* vanadium sulfide VS$_{2}$, sheet, two monolayers in the same orientation, sulfur above vanadium: PBE+D3(BJ) lattice constant a 3.129 Å, mean distance to the nearest neighbour 2.333 Å, height between the outermost atoms 8.817 Å, spacing of the two layers' centres 5.854 Å
* B1 PbSe, pressurized to 2 GPa: DFT (PBEsol) lattice constant a 6.034 Å, density 8.653 g/cm³, mean distance to the nearest neighbour 3.017 Å, shortest distance from Pb to its first shell of neighbours 3.017 Å, longest distance from Pb to its first shell of neighbours 3.017 Å, change in volume -3.394 % [experiment: PbSe (halite, Fm-3m) at ambient pressure: a = 6.124 Å (298 K); PbSe (rock-salt, Fm-3m) at ambient pressure: density = 8.27 g/cm³]